Calculated properties

Within r2SCAN+rVV10, monoclinic Tl3Ce2PaS6 [No. 12] is found to have a μ0M of 0.14 T and a spin polarisation at the Fermi level of 100 %.
tetragonal TaWMo3 [No. 107] was studied in MS1, where its ΔHf equals -0.1 eV per atom.
Within r2SCAN meta-GGA, 155Gd Mössbauer spectroscopy of orthorhombic Gd2ReC2 [No. 62] is found to have a site-averaged isomer shift δIS (rel. to SmPd3 source) of 0.41 mm/s.
Within DFT (PBEsol), monoclinic ordered GaAs0.5Sb0.5 [No. 8] (+1.5% strain applied along the [100] axis) is found to have an atomic volume of 26 Å3/atom.
Within r2SCAN with HSE06 band edges, Te on Se's site in Zn5TeSe4 [I-4m2] (site 4f at 0 0.5 0.65, in the growth that favours it most) is found to have a formation energy with the Fermi level at midgap of 0.10 eV.
Within r2SCAN+rVV10 with HSE06 band edges, N_O in triclinic C14H11LiO4 [No. 2] (Wyck. 2i, x/a = 0.47, y/b = 0.93, z/c = 0.12) is found to have a zero-phonon line energy E_ZPL for capture of an electron by the defect with charge 0 of 2.27 eV and a classical barrier for electron capture by multiphonon emission at a center of charge 0 of 0.02 eV.
Within r2SCAN+rVV10, Ca2BiF [P21/c] is found to have a ΔHf of -2.3 eV per atom.
Within r2SCAN meta-GGA, hexagonal CaMgIn [No. 194] is found to have a D(EF) of 0.41 per eV per atom.
rhombohedral Sr4Zn2Ga [No. 166] was studied in r2SCAN meta-GGA, where its partial DOS of Sr 4d states at EF per eV and Sr atom equals 0.85, its partial DOS of Zn 3d states at EF per eV and Zn atom equals 0.004, its partial DOS of Ga 4s states at EF per eV and Ga atom equals 0.079 and its partial DOS of Ga 4p states at EF per eV and Ga atom equals 0.30.
monoclinic Ti6ZnIn3 [No. 11] was studied in r2SCAN meta-GGA, where its atomic volume equals 18 Å3/atom.
Within r2SCAN meta-GGA, monoclinic Sr2Pd6P [No. 12] is found to have a volume-normalized absorption cross section of a small nanosphere in water (400–700 nm) of 20 μm²/μm³ and a volume-normalized absorption cross section of a small nanosphere in water (700–1350 nm) of 7.4 μm²/μm³.
In2AlP2Sb [P3m1] was studied in DFT (PBEsol), where its lowest Γ-point phonon frequency excluding acoustic modes (imaginary reported as negative) equals 43.74 cm^-1, its direction-averaged lattice contribution to the thermal conductivity at 300 K equals 29.02 W/m·K, its in-plane (⊥ c) lattice thermal conductivity at 300 K equals 31.46 W/m·K and its direction-averaged lattice contribution to the thermal conductivity at 300 K with every element isotopically pure equals 29.33 W/m·K.
monoclinic Cu2HgGeSeS3 [No. 8] was studied in r2SCAN meta-GGA, where its shear modulus equals 28 GPa and its elastic modulus (E) equals 74 GPa.
hexagonal Sr2Pd3Ag [No. 194] was studied in r2SCAN meta-GGA, where its plasma frequency ωp equals 3.00 eV, its root-mean-square Fermi velocity equals 4.53 ×10⁵ m/s and its resistivity–mean free path product (ρλ) equals 26.4 ×10⁻¹⁶ Ω m².
rhombohedral Fr4NaCl5 [No. 166] was studied in r2SCAN+rVV10 shifted to the HSE06 gap, where its index of refraction at 589 nm for light polarized perpendicular to the c-axis equals 1.65 and its real part of the refractive index for E ∥ c at 589 nm equals 1.66.
Within r2SCAN meta-GGA, tetragonal Sc2AgIn [No. 123] is found to have a shear modulus of 35.3 GPa, an elastic modulus (E) of 92.4 GPa, a Poisson ratio (ν) of 0.31, a density ρ of 6.10 g/cc, an incompressibility K of 80.5 GPa and an AU of 2.4.
Within r2SCAN meta-GGA, trigonal LiSrYMg3N4 [No. 156] is found to have a density ρ of 3.93 g/cc, a ΔE vs. competing phases of 26 meV atom⁻¹ and an atomisation energy per atom of 4.21 eV per atom.
monoclinic Ba2SnSbAs [No. 11] was studied in r2SCAN + SOC (remark: The undoped crystal's own electrons and holes change the coefficient by 10 μV/K or more up to 10¹⁹ per cm³ at 300 K, up to 10²⁰ at 600 K and up to 10²⁰ at 900 K, and the second set's often at heavier doping and lower temperature too. Those values, of which some even have their sign reversed, hang on the gap, and on giving electrons and holes the same relaxation time. r2SCAN usually makes a gap too narrow. HSE06 gives these bands a gap of 0.28 eV), where its intrinsic σ/τ along the most conductive axis at 300 K equals 0.39 ×10¹⁸ per Ω m s, its intrinsic σ/τ along the most conductive axis at 600 K equals 2.6 ×10¹⁸ per Ω m s, its intrinsic σ/τ along the most conductive axis at 900 K equals 6.3 ×10¹⁸ per Ω m s, its σ2/τ (undoped, 300 K) equals 0.14 ×10¹⁸ per Ω m s, its σ2/τ (undoped, 600 K) equals 0.81 ×10¹⁸ per Ω m s and its σ2/τ (undoped, 900 K) equals 1.7 ×10¹⁸ per Ω m s.
Within r2SCAN meta-GGA, monoclinic CoIr6B3 [No. 11] is found to have an average Bader charge of Co of 0.48 e, an average Bader charge of Ir of -0.25 e and an average Bader charge of B of 0.35 e.
tetragonal CoPt9Ga2 [No. 123] was studied in r2SCAN meta-GGA, where its μ0M equals 0.24 T and its spin polarisation at the Fermi level equals 9 %.
Within DFT (PBEsol), rhombohedral MgCd6Se6Te [No. 160] is found to have a ΔHf of -0.6 eV per atom.
Within r2SCAN+rVV10, P6/mmm YSi2 (10-10) on an I4/mmm Bi2O2Te (112) substrate, coincidence cell 3 (remark: this method failed a lab check: work of separation) is found to have a work per unit area to separate the interface into two free surfaces of 0.651 J m-2.
Within HSE06 hybrid DFT, orthorhombic Cs2PtICl3 [No. 38] is found to have a theoretical Eg (direct) of 2.94 eV, a theoretical band gap including spin-orbit coupling of 2.75 eV and a theoretical smallest direct gap including spin–orbit coupling (SOC) of 2.75 eV.
Within r2SCAN meta-GGA, tetragonal YbC2 [No. 139] is found to have a ⟨V_Bader⟩(Yb) of 14.1 Å³ and a ⟨V_Bader⟩(C) of 13.9 Å³.
Gd2Si2O7 [C2/m] was studied in HSE06 hybrid DFT, where its lowest Γ-point phonon frequency excluding acoustic modes (imaginary reported as negative) equals 78.10 cm^-1.
CsCl-type ScZn was studied in r2SCAN meta-GGA, where its average Bader charge of Sc equals 1.45 e and its average Bader charge of Zn equals -1.45 e.
triclinic Ti4Ta2WMo2 [No. 2] was studied in r2SCAN meta-GGA, where its principal component of the electric field gradient at the molybdenum site equals -4.60 ×10²¹ V/m², its EFG asymmetry (Mo) equals 0.19, its Mo quadrupolar coupling constant CQ (absolute value) equals 2.45 MHz and its max. NQR freq. (Mo) equals 0.728 MHz.
monoclinic Au6ZnGa2 [No. 12] was studied in r2SCAN meta-GGA, where its D(EF) equals 0.27 per eV per atom.
V2MoO8 [Cm] was studied in HSE06 hybrid DFT, where its theoretical Eg (direct) equals 2.65 eV and its theoretical band gap including spin-orbit coupling equals 2.29 eV.
Within r2SCAN+U, orthorhombic CuMg14NiO16 [No. 47] is found to have a Ni quadrupolar coupling constant CQ (absolute value) of 13.0 MHz and a max. NQR freq. (Ni) of 6.56 MHz.
hexagonal ScIrSi [No. 189] was studied in r2SCAN meta-GGA, where its partial DOS of Sc 3d states at EF per eV and Sc atom equals 0.31, its partial DOS of Ir 5d states at EF per eV and Ir atom equals 0.25 and its partial DOS of Si 3p states at EF per eV and Si atom equals 0.14.
tetragonal RuWO4 [No. 113] was studied in HSE06 hybrid DFT, where its HSE06 bulk modulus equals 278 GPa, its shear modulus calculated with the HSE06 hybrid functional equals 113 GPa and its modulus of elasticity (HSE06) equals 297 GPa.